Calculations on trigonal Al₄SeS₃Cl₄ [P3m1, No. 156] with PET-OMAD-S+D3(BJ) (machine-learned potential) yield a conventional cell volume of 271.4 Å³ and a number of formula units Z of 1.
Calculations on CrTa2CN2 [Imm2] with DFT-PBEsol yield a conventional cell volume of 120.8 Å³ and a number of atoms in the cell of 12.
Calculations on cubic Pt₇Sb [Fm3̄m, No. 225] with DFT (r2SCAN) yield a conventional cell volume of 510.1 Å³ and a number of atoms in the cell of 32.
Calculations on orthorhombic Nb₂BC [Amm2, No. 38] with WC yield a conventional cell volume (8 atoms) of 85.96 Å³ and a volume per atom of 10.75 Å³.